RPBE run on LuNiGa4 in Cmcm, (112) surface finished: adsorption energy of O by RPBE = -0.78 eV, adsorption energy of CO by RPBE = -1.40 eV, adsorption energy of O less that of CO by RPBE = 0.62 eV